Computed values

Q: What does r2SCAN+rVV10 give for orthorhombic Ba-Ni compound Ba3Ni (space group Cmmm) (remark: elastically unstable)?
A: The stiffness coefficient c11 is 23.7 GPa, the stiffness coefficient c12 is 9.4 GPa, the stiffness coefficient c13 is 3.9 GPa, the stiffness coefficient c22 is 17.6 GPa, the stiffness coefficient c23 is 4.3 GPa and the stiffness coefficient c33 is 27.2 GPa.

Task: estimate the r2SCAN result for orthorhombic Nb (space group Cccm).
Answer: stiffness coefficient c11 200 GPa, stiffness coefficient c12 177 GPa, stiffness coefficient c13 130 GPa, stiffness coefficient c22 213 GPa, stiffness coefficient c23 131 GPa and stiffness coefficient c33 244 GPa

Q: What does r2SCAN give for orthorhombic TaNi3?
A: The stiffness coefficient c11 is 410 GPa, the stiffness coefficient c12 is 142 GPa, the stiffness coefficient c13 is 174 GPa, the stiffness coefficient c22 is 421 GPa, the stiffness coefficient c23 is 172 GPa and the stiffness coefficient c33 is 392 GPa.

Task: estimate the r2SCAN+rVV10 result for monoclinic Ba2SnSbAs (space group P2_1/m).
Answer: stiffness coefficient c44 5.8 GPa, stiffness coefficient c55 10.8 GPa, stiffness coefficient c66 6.0 GPa, stiffness coefficient c15 5.4 GPa, stiffness coefficient c25 -1.3 GPa and stiffness coefficient c35 -3.5 GPa

Q: What does r2SCAN give for Ca8Pd2Zn (space group Cm) (remark: elastically unstable)?
A: The stiffness coefficient c11 is 46.6 GPa, the stiffness coefficient c12 is 18.3 GPa, the stiffness coefficient c13 is 16.6 GPa, the stiffness coefficient c22 is 50.6 GPa, the stiffness coefficient c23 is 15.3 GPa and the stiffness coefficient c33 is 33.0 GPa.

Task: estimate the r2SCAN result for tetragonal La2CoRuGe2 (lanthanum cobalt ruthenium germanide) (space group P-4m2).
Answer: stiffness coefficient c11 148 GPa, stiffness coefficient c12 49.6 GPa, stiffness coefficient c13 41.0 GPa, stiffness coefficient c33 73.4 GPa, stiffness coefficient c44 23.1 GPa and stiffness coefficient c66 87.1 GPa

Task: estimate the r2SCAN+rVV10 result for La6C2N (space group C2/m).
Answer: stiffness coefficient c46 13.7 GPa

Q: What does r2SCAN give for Y4CoTe (space group Pnma)?
A: The stiffness coefficient c11 is 93.2 GPa, the stiffness coefficient c12 is 44.3 GPa, the stiffness coefficient c13 is 29.9 GPa, the stiffness coefficient c22 is 90.6 GPa, the stiffness coefficient c23 is 40.9 GPa and the stiffness coefficient c33 is 81.3 GPa.

Q: What does r2SCAN+rVV10 give for monoclinic La4GeAsSe2 (space group P2/m)?
A: The stiffness coefficient c46 is 20.3 GPa.

Q: What does r2SCAN give for orthorhombic Y-Sc compound Y13Sc3 (space group Amm2)?
A: The stiffness coefficient c11 is 83.7 GPa, the stiffness coefficient c12 is 18.4 GPa, the stiffness coefficient c13 is 31.3 GPa, the stiffness coefficient c22 is 84.3 GPa, the stiffness coefficient c23 is 17.5 GPa and the stiffness coefficient c33 is 84.7 GPa.

Task: estimate the r2SCAN+rVV10 result for monoclinic C6H4HgN4S2 (space group C2/c).
Answer: stiffness coefficient c44 12.7 GPa, stiffness coefficient c55 5.9 GPa, stiffness coefficient c66 4.5 GPa, stiffness coefficient c15 -2.3 GPa, stiffness coefficient c25 -2.6 GPa and stiffness coefficient c35 -1.0 GPa

Q: What does r2SCAN+U give for orthorhombic La4Co3O10 (lanthanum cobalt oxide) (space group Fmm2)?
A: The stiffness coefficient c11 is 294 GPa, the stiffness coefficient c12 is 114 GPa, the stiffness coefficient c13 is 122 GPa, the stiffness coefficient c22 is 275 GPa, the stiffness coefficient c23 is 122 GPa and the stiffness coefficient c33 is 285 GPa.

Q: What does r2SCAN+U give for tetragonal CaScMo2O8 (calcium scandium molybdenum oxide) (space group I-4)?
A: The stiffness coefficient c11 is 229 GPa, the stiffness coefficient c12 is 127 GPa, the stiffness coefficient c13 is 60.4 GPa, the stiffness coefficient c33 is 155 GPa, the stiffness coefficient c44 is 28.6 GPa and the stiffness coefficient c66 is 6.4 GPa.

Task: estimate the r2SCAN result for monoclinic Tb(OH)2Cl (space group P2_1/m).
Answer: stiffness coefficient c44 34.8 GPa, stiffness coefficient c55 11.8 GPa, stiffness coefficient c66 54.5 GPa, stiffness coefficient c15 -15.4 GPa, stiffness coefficient c25 8.6 GPa and stiffness coefficient c35 -9.2 GPa

Q: What does r2SCAN give for Ti4Ni3Pd2 (space group C2/m)?
A: The stiffness coefficient c46 is 8.5 GPa.

Q: What does r2SCAN+rVV10 give for triclinic SrBi5O9 (strontium bismuth oxide) (space group P1)?
A: The stiffness coefficient c44 is 34.0 GPa, the stiffness coefficient c55 is 20.9 GPa, the stiffness coefficient c66 is 33.9 GPa, the stiffness coefficient c14 is 6.0 GPa, the stiffness coefficient c15 is -3.7 GPa and the stiffness coefficient c16 is -9.9 GPa.

Q: What does r2SCAN give for Fe5Pt4 (space group I4/mmm)?
A: The stiffness coefficient c11 is 297 GPa, the stiffness coefficient c12 is 128 GPa, the stiffness coefficient c13 is 189 GPa, the stiffness coefficient c33 is 264 GPa, the stiffness coefficient c44 is 82.9 GPa and the stiffness coefficient c66 is 58.7 GPa.

Task: estimate the r2SCAN result for CoRh2Al3 (space group P4/mmm).
Answer: stiffness coefficient c11 342 GPa, stiffness coefficient c12 138 GPa, stiffness coefficient c13 131 GPa, stiffness coefficient c33 355 GPa, stiffness coefficient c44 133 GPa and stiffness coefficient c66 133 GPa

Q: What does r2SCAN give for trigonal SrZrV2O8 (strontium zirconium vanadium oxide) (space group P-3m1)?
A: The stiffness coefficient c11 is 138 GPa, the stiffness coefficient c12 is 72.4 GPa, the stiffness coefficient c13 is 41.9 GPa, the stiffness coefficient c33 is 110 GPa, the stiffness coefficient c44 is 24.0 GPa and the stiffness coefficient c14 is 12.5 GPa.

Task: estimate the r2SCAN result for tetragonal Sc8SnSb5 (scandium tin antimonide) (space group I-4).
Answer: stiffness coefficient c16 -1.4 GPa

Task: estimate the r2SCAN result for tetragonal Zr-Ru-Rh compound Zr2RuRh (space group P4/mmm).
Answer: stiffness coefficient c11 266 GPa, stiffness coefficient c12 132 GPa, stiffness coefficient c13 154 GPa, stiffness coefficient c33 238 GPa, stiffness coefficient c44 54.3 GPa and stiffness coefficient c66 53.5 GPa

Task: estimate the r2SCAN+rVV10 result for In2Se3 (space group C2/m).
Answer: stiffness coefficient c11 88.6 GPa, stiffness coefficient c12 23.2 GPa, stiffness coefficient c13 22.8 GPa, stiffness coefficient c22 83.8 GPa, stiffness coefficient c23 21.6 GPa and stiffness coefficient c33 79.0 GPa

Task: estimate the r2SCAN result for trigonal HfZr3Bi2P2 (hafnium zirconium bismuth phosphide) (space group P3m1).
Answer: stiffness coefficient c11 177 GPa, stiffness coefficient c12 70.5 GPa, stiffness coefficient c13 86.3 GPa, stiffness coefficient c33 193 GPa, stiffness coefficient c44 102 GPa and stiffness coefficient c14 -0.3 GPa

Task: estimate the r2SCAN+rVV10 result for tetragonal Ca-La-Bi compound CaLaBi6 (space group P4/mmm).
Answer: stiffness coefficient c11 63.7 GPa, stiffness coefficient c12 53.2 GPa, stiffness coefficient c13 49.6 GPa, stiffness coefficient c33 63.8 GPa, stiffness coefficient c44 18.6 GPa and stiffness coefficient c66 23.6 GPa

Q: What does r2SCAN+rVV10 give for orthorhombic CsAgNpS3 (cesium silver neptunium sulfide) (space group Cmcm)?
A: The stiffness coefficient c11 is 86.2 GPa, the stiffness coefficient c12 is 20.5 GPa, the stiffness coefficient c13 is 16.1 GPa, the stiffness coefficient c22 is 43.3 GPa, the stiffness coefficient c23 is 17.5 GPa and the stiffness coefficient c33 is 115 GPa.

Task: estimate the r2SCAN result for triclinic Bi3TaO7 (bismuth tantalum oxide) (space group P-1).
Answer: stiffness coefficient c45 -19.6 GPa, stiffness coefficient c46 -1.4 GPa and stiffness coefficient c56 9.3 GPa

Task: estimate the r2SCAN+rVV10 result for monoclinic ordered Sr3Sb1.5P0.5 (space group P2_1/c).
Answer: stiffness coefficient c46 -1.7 GPa

Q: What does r2SCAN+rVV10 give for Sc5SiTe5 (space group C2/m)?
A: The stiffness coefficient c11 is 117 GPa, the stiffness coefficient c12 is 21.6 GPa, the stiffness coefficient c13 is 34.9 GPa, the stiffness coefficient c22 is 152 GPa, the stiffness coefficient c23 is 21.8 GPa and the stiffness coefficient c33 is 117 GPa.

Q: What does r2SCAN give for monoclinic La-Pd-Ga compound La3Pd4Ga2 (space group C2/m)?
A: The stiffness coefficient c44 is 9.7 GPa, the stiffness coefficient c55 is 21.9 GPa, the stiffness coefficient c66 is 15.5 GPa, the stiffness coefficient c15 is -8.6 GPa, the stiffness coefficient c25 is -15.4 GPa and the stiffness coefficient c35 is -3.5 GPa.

Task: estimate the r2SCAN result for hexagonal Ta4NbS8 (tantalum niobium sulfide) (space group P6_3/mmc).
Answer: stiffness coefficient c11 221 GPa, stiffness coefficient c12 59.7 GPa, stiffness coefficient c13 43.1 GPa, stiffness coefficient c33 151 GPa and stiffness coefficient c44 58.2 GPa

Q: What does r2SCAN give for monoclinic YScMn2Si2C (space group Cm)?
A: The stiffness coefficient c44 is 98.8 GPa, the stiffness coefficient c55 is 80.9 GPa, the stiffness coefficient c66 is 71.6 GPa, the stiffness coefficient c15 is 16.2 GPa, the stiffness coefficient c25 is -0.4 GPa and the stiffness coefficient c35 is -7.3 GPa.

Task: estimate the r2SCAN result for tetragonal ThCuAsO (space group P4/nmm).
Answer: stiffness coefficient c11 262 GPa, stiffness coefficient c12 78.0 GPa, stiffness coefficient c13 95.0 GPa, stiffness coefficient c33 165 GPa, stiffness coefficient c44 70.7 GPa and stiffness coefficient c66 72.6 GPa